r2SCAN+rVV10 predicts that HgBiSb (C2/m) has a unit-cell volume of 363.1 Å³ and a number of formula units Z of 4.

MACE-MPA-0 (machine-learned potential) predicts that CuIn<sub>5</sub>O<sub>8</sub> (F-43m) has a cell volume of 776.2 Å³, a number of atoms in the cell of 56 and a volume per atom of 13.86 Å³.

N12 predicts that Ca<sub>4</sub>Co<sub>4</sub>BCSi<sub>2</sub> (C2/m) has a unit cell volume (24 atoms) of 402.4 Å³ and a volume per atom of 16.77 Å³.

r²SCAN predicts that Sc<sub>4</sub>BiSb<sub>3</sub>Se<sub>4</sub> (I4mm) has a conventional cell volume of 592.9 Å³ and a number of atoms in the cell of 24.

GGA-PBEsol predicts that Ti3Co3SiGe2 (P-62m) (remark: doubtful) has a conventional cell volume (9 atoms) of 118.3 Å³.

r2SCAN+U predicts that Sr<sub>2</sub>CuTaO<sub>6</sub> (Fm-3m) has a cell volume V of 488.4 Å³, a number of formula units Z of 4 and a volume per atom of 12.21 Å³.

r2SCAN+rVV10 predicts that Nb<sub>2</sub>Pb<sub>2</sub>Te (P4/nmm) has a unit-cell volume of 252.9 Å³ and a number of formula units Z of 2.

PBE+D3(BJ) predicts that Al<sub>4</sub>Te<sub>2</sub>SeS (P3m1) has a conventional cell volume of 211.7 Å³ and a number of formula units Z of 1.

r²SCAN gives Ag6InSb (Pmm2) a conventional cell volume (Z = 1) of 151.1 Å³ and a volume per atom of 18.89 Å³.

r²SCAN gives CuTe (P3m1) a cell volume V of 338.5 Å³, a number of formula units Z of 7 and a volume per atom of 24.18 Å³.

vdW-DF2 predicts that Ag<sub>4</sub>IBr<sub>3</sub> (Pm-3m) has a unit cell volume of 233.8 Å³ and a number of formula units Z of 1.

r²SCAN gives K<sub>5</sub>Ba<sub>3</sub>Bi<sub>4</sub>Hf<sub>4</sub>O<sub>24</sub> (P-42m) a volume of the unit cell (Z = 1) of 578.4 Å³ and a volume per atom of 14.46 Å³.

r²SCAN gives ordered LiMg<sub>0.25</sub>Zn<sub>0.75</sub>As (P-43m) a unit cell volume of 213.3 Å³ and a number of atoms in the cell of 12.

GGA-PBEsol gives Sn<sub>3</sub>S<sub>2</sub>Se (Immm) a unit cell volume (Z = 2) of 294.9 Å³.

r2SCAN+rVV10 gives KBiTe<sub>2</sub> (R-3m) a conventional cell volume (hexagonal axes) of 436.3 Å³ and a number of formula units Z of 3.

PET-MAD-S 1.6+D3(BJ) (machine-learned potential) predicts that RhSbSe<sub>4</sub> (C2/m) has a cell volume (Z = 2) of 279.6 Å³.

GGA-PBE predicts that RuSbAs (Pmn21) has a unit cell volume (Z = 2) of 116.7 Å³.

r²SCAN predicts that GeAs (R3m) has a volume of the conventional unit cell (hexagonal axes, 12 atoms) of 303.6 Å³.

PET-MAD-S 1.6 (machine-learned potential) gives Sc<sub>3</sub>Tl<sub>2</sub>InTe<sub>6</sub> (C2/m) a unit cell volume (24 atoms) of 750.0 Å³.

SOGGA predicts that Sr<sub>5</sub>SnS<sub>6</sub> (C2/m) has a conventional cell volume of 626.2 Å³ and a number of atoms in the cell of 24.

GGA-PBE gives B2 RuNb a conventional cell volume of 32.08 Å³, a number of formula units Z of 1 and a volume per atom of 16.04 Å³.

r²SCAN gives AlZr<sub>4</sub>Se<sub>8</sub> (F-43m) a cell volume of 1275 Å³ and a number of atoms in the cell of 52.

LC-ωPBE predicts that Hf2N2S (I4/mmm) has a unit cell volume (10 atoms) of 195.1 Å³ and a volume per atom of 19.51 Å³.

r²SCAN predicts that TbZnSn (P6<sub>3</sub>/mmc) has a volume of the unit cell (12 atoms) of 277.3 Å³.